Computed values

AsCsMn in P4/nmm, T = 300 K | r²SCAN+rVV10 | median speed of heat-carrying phonons along the lowest-κ direction: 0.85 km/s | median lifetime of heat-carrying phonons along the direction of lowest thermal conductivity: 15 ps
B<sub>6</sub>Ba<sub>2</sub>CdO<sub>12</sub> in R-3, T = 300 K | r2SCAN | median group velocity v<sub>g</sub> of the heat carriers: 2.7 km/s
LaN<sub>2</sub>PaTe in I4mm, T = 600 K | r2SCAN | median speed of heat-carrying phonons along the highest-κ direction: 1.9 km/s | median lifetime of phonons carrying heat along the best-conducting direction: 3.3 ps
KPPdS<sub>4</sub> in P4<sub>2</sub>/mnm, T = 300 K | r²SCAN+rVV10 | median speed of heat-carrying phonons along the highest-κ direction: 2.4 km/s | median lifetime of phonons carrying heat along the best-conducting direction: 1.7 ps
Mg2PdO4 in Cmmm, at 600 K | r2SCAN | median speed of heat-carrying phonons along the highest-κ direction: 3.8 km/s | median lifetime of phonons carrying heat along the best-conducting direction: 3.0 ps
PtSe2F in P-1, at 300 K | r²SCAN+rVV10 | median speed of heat-carrying phonons along the lowest-κ direction: 0.86 km/s | median lifetime of heat-carrying phonons along the direction of lowest thermal conductivity: 22 ps
AsHoSe in Pnma, T = 300 K | r2SCAN | median speed of heat-carrying phonons along the lowest-κ direction: 1.6 km/s | median lifetime of heat-carrying phonons along the direction of lowest thermal conductivity: 12 ps
C<sub>3</sub>FLa<sub>2</sub>NaO<sub>9</sub> in P-6m2, T = 300 K | r2SCAN | median group velocity v<sub>g</sub> of the heat carriers: 2.6 km/s